Computed values

crystal & space group & case & theory & remark & final-state energy for H$_{2}$ dissociation onto adjacent sites (r2SCAN) [eV] \\
\hline
uranium nickel carbide (U$_{2}$NiC$_{3}$) & Pnma, No. 62 & (001) facet & r²SCAN & on (001), next to Ni and U & -1.68 \\